r2SCAN gives HfCuAu₂ in #59 a Drude plasma frequency of 4.98 eV, a Fermi-surface rms average of vF of 6.34 ×10⁵ m/s, a product of resistivity and mean free path of 13.3 ×10⁻¹⁶ Ω m², a smallest intraband plasma frequency of 4.27 eV, a maximum Drude plasma frequency of 5.97 eV and a ρλ product along the best axis of 9.36 ×10⁻¹⁶ Ω m².

DD-RSH-CAM with spin-orbit coupling predicts that ordered Hg₀.₂₅Cd₀.₇₅S in #215 has a calculated bandgap energy of 2.09 eV.